Simulation summary

At the BEEF-vdW level, tetragonal MgAg2Sn (P4/mmm, #123) shows a density of states within about 0.2 eV of the Fermi level of 0.333 states/eV per atom.
At the r2SCAN meta-GGA level, monoclinic Mg3Al14O24 (Cm, #8) shows a hole mass (along b) of 4.9 m_e and a hole mass (at 2° from c) of 33 m_e.
According to r2SCAN meta-GGA, BaLa2Ti3O10 (Cmcm) has a static permittivity of 76.6.
At the DFT (PBEsol) level, rhombohedral ScHfN2 (R-3m, #166) shows a volume of 11.3 Å³/atom.
According to HSE06 hybrid DFT, tetragonal BaSrZrS4 (I4mm, #107) has a calculated band gap of 1.26 eV.
At the MACE-MPA-0 (machine-learned potential) level, cubic MgRh3B (Pm-3m, #221) shows a lowest optical phonon at the zone centre (negative if imaginary) of 110.8 cm⁻¹.
At the HSEsol level, monoclinic HfZrGe2O8 (C2/m, #12) shows a calculated band gap of 3.11 eV.
According to r2SCAN meta-GGA, monoclinic Pd4Cu3Ge2 (C2/m, #12) has an elastic constant (C11) of 218 GPa, an elastic constant (C12) of 161 GPa, an elastic constant (C13) of 116 GPa, an elastic constant (C22) of 236 GPa, an elastic constant (C23) of 130 GPa and an elastic constant (C33) of 225 GPa.